Computed values

Formula & Symmetry & System & Theory & Remark & Result \\
\hline
Ca$_{4}$GeS$_{5}$ & I4 & - & DFT-PBEsol & without LO-TO splitting & ω$_{max}$(Γ) 259 cm^-1 \\
CaGeO$_{2}$(OH)$_{2}$ & Cc & - & DFT-r2SCAN & - & energy above the hull (EAH) 0.0 meV per atom; cohesive energy E$_{c}$ 4.73 eV/atom; volumetric mass density 3.55 g cm⁻³ \\
WMoPt$_{2}$ & Pmmm & - & PBEsol+DMFT & - & largest persistent d-electron local moment in the paramagnet 0.142 μ_B; maximum equal-time d-shell moment 1.753 μ_B; quasi-particle mass in units of the bare band mass 1.052 \\
Au2HgSnTe4 & I-42m & - & optB88-vdW & - & formation energy from the elements 0.05 eV/atom \\
Ti2RhCu & I4/mmm & - & DFT-r2SCAN & - & absorption cross section per unit volume of a small sphere in water from 400 to 700 nm 16 μm²/μm³; absorption cross section per unit volume of a small sphere in water from 700 to 1350 nm 5.1 μm²/μm³ \\
Y$_{4}$Ag$_{3}$Sn & I4/mmm & - & DFT-r2SCAN & - & formation energy from the elements -0.46 eV/atom \\
monocalcium gallate & Pna2$_{1}$ & magnesium atom occupying a gallium lattice site (MgGa), Wyckoff site 4a, x = 0.15, y = 0.24, z = 0.35 & r²SCAN with HSE06 band edges & - & transition level (2+/0) above E$_{v}$ 0.73 eV; transition level (2+/0) below E$_{c}$ 4.14 eV; acceptor level (0/-) above E$_{v}$ 1.36 eV; acceptor level (0/-) below E$_{c}$ 3.51 eV \\
La$_{2}$Zn$_{2}$PSbO$_{2}$ & P4mm & +3% [100] uniaxial strain, lateral dimensions fixed & sX-LDA & - & calculated direct band gap 0.445 eV \\
Ti$_{4}$GaN$_{2}$ & Cmcm & (130) face & the study of adsorption in HSE06 (starting from r²SCAN's structures) & - & HSE06-calculated oxygen adsorption energy ΔE_O -2.501 eV \\
BaCO$_{3}$(100) [Pnma]/Ba$_{2}$TiSi$_{2}$O$_{8}$(100) [P4bm] interface & - & - & r²SCAN+rVV10 & - & work of separation W$_{sep}$ 1.15 J m⁻²; shortest nearest-neighbour distance across the interface 2.14 Å; interface dipole Δ -0.0962 eV \\
yttrium trinitrate & P2$_{1}$/c & holes & HSE06 + spin-orbit coupling & The holes are so heavy that they may hop rather than move in bands, which the calculation assumes & maximum PF/τ at 300 K 5.7 ×10¹⁰ W/(m K² s); maximum PF/τ at 600 K 5.9 ×10¹⁰ W/(m K² s); maximum PF/τ at 900 K 5.5 ×10¹⁰ W/(m K² s) \\
In$_{7}$GeIrO$_{8}$ & F$\bar{4}$3m & temperature: 600 K & DFT-r2SCAN & - & third-order force as a percentage of the second-order force for classical thermal displacements 23; 4ph percentage of the scattering rate of heat-carrying modes 20; percentage of lattice thermal conductivity from wave-like tunnelling 17 \\